Simulation summary

Formula	Symmetry	System	Method	Remark	Result
TiMnNiGa	#216	-	DFT-r2SCAN	-	Ti 3d orbital occupancy per atom 3.0; Ti 3d-band center vs. EF (occupied states) -2.22 eV; Mn 3d orbital occupancy per atom 5.8; Mn 3d-band center vs. EF (occupied states) -2.51 eV; Ni 3d orbital occupancy per atom 8.8; Ni 3d-band center vs. EF (occupied states) -2.54 eV
MoSi2-type Ti2Pd	-	Nb atom occupying a Ti lattice site, 1 in 18	SOGGA	doubtful: it includes the strain energy of another functional's geometry	ΔE_sub 0.60 eV
Mg2ScSbO6	#146	-	DFT-r2SCAN	-	largest linear electro-optic coefficient 3.80 pm/V; max. electro-optic FOM (n³r) 26.4 pm/V; largest electro-optic n³r normalised to the permittivity along the field 1.95 pm/V
BiIn2SbTe4	P2/m	-	r²SCAN+rVV10	-	absolute value of the nuclear quadrupole coupling constant of antimony 16.6 MHz; highest nuclear quadrupole resonance frequency of antimony 4.91 MHz
IrF3 (01-12)/ferroelectric orthorhombic ZrO2 (100) stack	-	-	r²SCAN+rVV10 with HSE06 band edges	-	Ev(IrF3) - Ev(ZrO2) 1.21 eV; Ec(IrF3) - Ec(ZrO2) -1.06 eV
Pb2SbI	#166	Al interstitial	r²SCAN+rVV10, against HSE06's band edges	-	EC − ED 0.01 eV; acceptor CTL w.r.t. VBM 0.15 eV; deepest defect energy level (above the VBM or below the CBM, whichever is closer) 0.01 eV
La3CuGeS7	#173	La vacancy, in the growth that favours it most	r²SCAN with HSE06 band edges	further charges may be stable	energy of defect formation with the Fermi level at the gap centre 1.45 eV
VB3	#12	-	r²SCAN, harmonic	-	maximum phonon energy ħω_max (r²SCAN) 906 cm^-1; softest cell-doubling zone-boundary phonon in r2SCAN (imaginary frequencies given as negative) 191 cm^-1; first phonon band gap edge ratio from r2SCAN (upper/lower, 1 when there is no gap) 1; volumetric heat capacity at 298 K in the harmonic approximation (r2SCAN) 3.049 MJ/(m³·K)